First-principles data

| crystal | symmetry | functional | plasma frequency ωp [eV] | root-mean-square Fermi velocity [×10⁵ m/s] | electrical resistivity times electron MFP [×10⁻¹⁶ Ω m²] | ħω_p,min [eV] | maximum Drude plasma frequency [eV] | ρλ product along the best axis [×10⁻¹⁶ Ω m²] |
|---|---|---|---|---|---|---|---|---|
| Cm3CoAl3Ge2 | P-62m | r2SCAN meta-GGA | 2.32 | 3.45 | 36.0 | 2.14 | 2.40 | 35.2 |